First-principles data

We ran r2SCAN+SOC on LuPd2Sn (space group Fm-3m) and found that its cell volume (16 atoms) is 295.6 Å³.
We ran r2SCAN on strontium triarsenide (SrAs₃) (space group C2/m) and found that its cell volume is 415.7 Å³ and its number of formula units Z is 4.
We ran PBEsol on Cd₂Zn₂SSe₃ (space group Amm2) and found that its cell volume is 387.9 Å³ and its number of atoms in the cell is 16.
We ran PBE on AlGaSb₂ (space group C222) and found that its cell volume is 582.7 Å³ and its number of formula units Z is 6.